Task: estimate the r²SCAN result for Ca₂ZrO₄ (P2₁/c).
Answer: formation energy per atom -3.44 eV/atom

Q: What does r²SCAN give for KBe₂F₅ (P31m)?
A: The formation energy per atom is -3.41 eV/atom.

Q: What does GFN1-xTB (tight binding) give for fluorite-type CoSi₂ (Fm3̄m) (uniaxial strain ε = +1.5% along [001])?
A: The lowest ω_opt(Γ) (< 0 if imaginary) is 287.9 cm⁻¹.

Task: estimate the r²SCAN result for HfV₃N₄ (P4/mmm).
Answer: N(E) within ~0.2 eV of E_F 0.800 states/eV per atom, G_H 157.0 GPa, isotropic Young's modulus in the Voigt–Reuss–Hill (VRH) scheme 398.6 GPa, elastic stiffness constant C11 497.6 GPa, elastic stiffness constant C12 238.4 GPa and elastic stiffness constant C13 146.0 GPa

Task: estimate the r²SCAN result for CsRbSeO₄ (Cmcm).
Answer: mass density 3.96 g/cc, energy above the convex hull of competing phases 23 meV/atom and cohesive energy E_c 3.72 eV/atom

Q: What does r²SCAN give for Ba3Cu2Sc2O5S2 (I4/mmm)?
A: The mean atomic volume is 16.7 Å3/atom.

Q: What does HSE06@PBE give for WMoSe₂Te₂ (P6̄m2) ((0001)-plane biaxial strain: -1.2%)?
A: The calculated min. direct gap is 1.198 eV.

Task: estimate the r²SCAN result for vacancy-ordered double perovskite Cs₂HfI₆.
Answer: mass density 4.877 g/cc, ⟨d_NN⟩ 3.143 angstrom, unit-cell parameter a 11.80 angstrom and average of the 6 shortest interatomic distances from the Hf site 2.848 angstrom
In experiments on it, a = 11.609 Å (K2PtCl6 type).

Q: What does HSE06@PBE give for Tl2InGaSe4 (I-42m)?
A: The calculated bandgap energy is 0.87 eV.

Q: What does GGA-PBE give for TaAl (Pm3̄m) (remark: doubtful)?
A: The average Fermi velocity is 4.059 10⁵ m/s.

Task: estimate the GGA-PBEsol result for Sn₄ZnSe₅ (I4/mmm).
Answer: mean atomic volume 25.2 Å3/atom

Task: estimate the PBEsol on HSE06 bands + spin-orbit coupling result for Janus SnSSe (P3m1).
Answer: one-third of the trace of the electron mobility tensor at room temperature 99.00 cm²/(V s), electron mobility (⊥ c, 300 K) 97.06 cm²/(V s), electron mobility μ_e in the c direction at room temperature 102.9 cm²/(V s), mean μ_e in the strained plane at room temperature 97.06 cm²/(V s), μ_n (300 K, normal to strain plane) 102.9 cm²/(V s) and hole mobility at room temperature averaged over x, y and z 17.98 cm²/(V s)